First-principles data

Ti3Se4 in P6_3/m was studied in r2SCAN meta-GGA, where its hull distance equals 0.0 meV/atom, its cohesive energy E_c equals 4.82 eV/atom, its total density of states (TDOS) at E_F equals 0.38 per eV per atom, its γ_band equals 6.30 mJ/(mol K²) and its mass density equals 5.00 g/cm3.

Zr4GaAlC2 in P-6m2 was studied in r2SCAN meta-GGA, where its hull distance equals 52 meV/atom, its cohesive energy E_c equals 6.34 eV/atom, its total density of states (TDOS) at E_F equals 0.30 per eV per atom, its γ_band equals 5.60 mJ/(mol K²) and its mass density equals 5.86 g/cm3.